r2SCAN + spin-orbit coupling gives Ru2NiHfB [P4/mmm, No. 123] an orbital moments (spins along a, Hf) of -0.005 μB. PBEsol gives Al2IrSi2 [C2/m, No. 12] a volume of 15.4 Å³ per atom. r2SCAN predicts that Zn3Au2Ca [P6/mmm, No. 191] has a reflectance (450 nm) of 73 %, a reflectance (550 nm) of 78 %, a reflectance (633 nm) of 83 % and a reflectance (650 nm) of 84 %. AMSET without the carriers' screening of phonons (r2SCAN's bands fitted to HSE06's, with spin-orbit coupling) predicts that Ag2ZnGeS4 [I-42m] (temperature: 900, bands: hse06, carriers: holes, doping: 19) has a Seebeck coefficient with 10¹⁹ holes per cm³ at 900 K by AMSET of 554 μV/K, a peak power factor with holes at 900 K by AMSET of 10.2 μW/(cm K²), a peak power factor with holes at 900 K by AMSET along the best axis of 11.6 μW/(cm K²), a ratio of the best axis's peak power factor with holes at 900 K by AMSET to the worst axis's at that doping of 1.5 and a peak figure of merit with holes at 900 K for an assumed lattice of 0.66. r2SCAN shifted to the HSE06 gap + spin-orbit coupling predicts that KBiP2Se6 [P21] has a refractive index at 589 nm (at 23° from a) of 3.55, a refractive index at 589 nm (at 25° from c) of 3.65 and a refractive index at 589 nm (along b) of 3.78. PET-OMat-S (machine-learned potential) gives Pb substituting for Si (site 3 of 5) in Sn3Ge4Si5 [Pm] (1 in 10) a substitution energy of 0.71 eV. r2SCAN with HSE06 band edges gives a chlorine dopant on an oxygen site in zinc oxide (ZnO) [P63mc, No. 186] (2b position, (x, y, z) = (1/3, 2/3, 0.29), growth chemical potentials giving the defect its lowest E_form) (remark: further charges may be stable) a formation energy with Fermi level at valence band top (charge +1) of -1.54 eV. r2SCAN gives CuCaSrO3 [C2/m, No. 12] an elastic constant (C11) of 229 GPa, an elastic constant (C12) of 99.6 GPa, an elastic constant (C13) of 62.1 GPa, an elastic constant (C22) of 240 GPa, an elastic constant (C23) of 50.4 GPa and an elastic constant (C33) of 176 GPa. r2SCAN+rVV10 predicts that MgCd2Cl6 [C2/m] has a hole mass (at 15° from a) of 1.4 m_e, a hole mass (at 15° from the normal to the ab plane) of 2.9 m_e and a hole mass (along b) of 3.1 m_e. rMS-RPBEl gives Ru3As2 [P-3m1] a density of states within about 0.2 eV of the Fermi level of 0.638 states/eV per atom. HSE06 + spin-orbit coupling gives electrons as charge carriers in WIn6O12 [R-3, No. 148] a Seebeck coefficient at 900 K (doping 1e+18 per cm³) of -474 μV/K, a Seebeck coefficient at 900 K (doping 1e+19 per cm³) of -279 μV/K and a Seebeck coefficient at 900 K (doping 1e+20 per cm³) of -109 μV/K. r2SCAN gives CrMgN2 [P63/mmc, No. 194] (at T = 600 K) a median free path (heat carriers) of 20 nm, a median speed (heat carriers) of 5.3 km/s and a median lifetime (heat carriers) of 3.7 ps. r2SCAN + spin-orbit coupling gives Rh2FeNb [P4/mmm, No. 123] a spin magnetisation of 0.55 T. r2SCAN, against HSE06's band edges predicts that a hydrogen interstitial defect in Al3Hg2Cu3Te8 [P-4, No. 81] has a defect's donor level, below the conduction-band bottom of 0.81 eV, a defect's acceptor level, above the valence-band top of 0.59 eV, a defect's deepest level, from the nearer band edge of 0.59 eV and a formation energy of interstitial H⁺ at the valence-band top of 1.22 eV. r2SCAN predicts that MgNa4Ge2Se6 [C2, No. 5] has a rms displacement along one axis at 0 K (Na) of 0.077 Å, a rms displacement along one axis at 0 K (Mg) of 0.066 Å, a rms displacement along one axis at 0 K (Ge) of 0.042 Å and a rms displacement along one axis at 0 K (Se) of 0.047 Å. r2SCAN with HSE06's shift gives a-Ti-Zr-O (cation ratio Ti:Zr = 78:22) (remark: a learned potential made the glass) a calculated Tauc gap of 4.10 eV and a refractive index at 633 nm of 2.375. SCAN+rVV10 gives SrBaNa2Sb2 [P-4m2, No. 115] a calculated band gap of 1.57 eV. r2SCAN+rVV10 predicts that GdFrTe2 [R-3m, No. 166] has a volume of 40.4 Å³ per atom. r2SCAN+rVV10 with HSE06 band edges predicts that the antimonene monolayer/TiS2 interface (remark: this method failed a lab check: a barrier's change between two contacts, against spectra) has an electron barrier of 1.638 eV and a hole barrier of -0.169 eV. BEEF-vdW predicts that SrYSi [I4/mmm] has a density of states within about 0.2 eV of the Fermi level of 0.347 states/eV per atom. r2SCAN + spin-orbit coupling gives p-type carriers in stannite-type copper magnesium tin sulfide (remark: The undoped crystal's own electrons and holes change the coefficient by 10 μV/K or more up to 10¹⁸ per cm³ at 600 K and up to 10¹⁹ at 900 K, and the second set's often at heavier doping and lower temperature too. Those values, of which some even have their sign reversed, hang on the gap, and on giving electrons and holes the same relaxation time. r2SCAN usually makes a gap too narrow. HSE06 gives these bands a gap of 1.47 eV) a highest power factor over relaxation time (300 K) of 16 ×10¹⁰ W/(m K² s), a highest power factor over relaxation time (600 K) of 47 ×10¹⁰ W/(m K² s) and a highest power factor over relaxation time (900 K) of 71 ×10¹⁰ W/(m K² s). r2SCAN+rVV10 predicts that the CdSe(11-20) (P63mc)/BaZnOS(011) (Cmcm) interface has a work of separation of 0.45 J/m², a shortest distance across of 2.23 Å and an interface dipole of 1.31 eV. r2SCAN predicts that IrAgO3 [P-1, No. 2] has a shear modulus of 22 GPa and a Young's modulus of 60 GPa. r2SCAN gives Al15Ge16VO48 [P312, No. 149] a density of 4.23 g/cm³, an energy above competing phases of 23 meV/atom and a cohesive energy of 5.65 eV/atom. r2SCAN+rVV10 gives C26H32N2O8 [P-1, No. 2] an electron density of states mass of 6.4 m_e, an effective density of conduction states at 300 K of 4.1e+20 per cm³, a distance to the next conduction band of 0.93 eV, a hole mass of 27 m_e, a hole density of states mass of 16 m_e and an effective density of valence states at 300 K of 1.6e+21 per cm³. r2SCAN+U gives orthorhombic perovskite neodymium cobaltite (at T = 600 K) a median free path (heat carriers) of 25 nm, a median speed (heat carriers) of 3.2 km/s and a median lifetime (heat carriers) of 7.3 ps. r2SCAN predicts that KC3O5N4H [P-1, No. 2] has a vibrational free energy (50 K) of 134 meV/atom, a vibrational free energy (100 K) of 131 meV/atom, a vibrational free energy (200 K) of 121 meV/atom, a vibrational free energy (298 K) of 106 meV/atom, a vibrational free energy (600 K) of 34 meV/atom and a vibrational free energy (1000 K) of -106 meV/atom. r2SCAN+U+rVV10 shifted to the HSE06 gap gives VCaCs2Br6 [R-3m, No. 166] a refractive index at 589 nm (across c) of 1.80 and a refractive index at 589 nm (along c) of 1.82. HSE06 + spin-orbit coupling gives electrons in LaZn2PN4 [I-42m] a Seebeck coefficient at 300 K (doping 1e+18 per cm³) of -351 μV/K, a Seebeck coefficient at 300 K (doping 1e+19 per cm³) of -167 μV/K and a Seebeck coefficient at 300 K (doping 1e+20 per cm³) of -48 μV/K. r2SCAN+rVV10 with HSE06 band edges predicts that a fluorine dopant on a chlorine site in silver tetrachloroaurate (AgAuCl4) [C2/c, No. 15] (8f lattice site located at 0.12, 0.02, 0.41) has a transition level above valence band (+1/0) of 0.17 eV and a transition level below conduction band (+1/0) of 1.60 eV. r2SCAN predicts that IrCa2O3 [Immm, No. 71] has a formation energy of -2.24 eV per atom. r2SCAN gives TmHo2Rb3O6 [C2/m, No. 12] a formation energy of -3.01 eV per atom.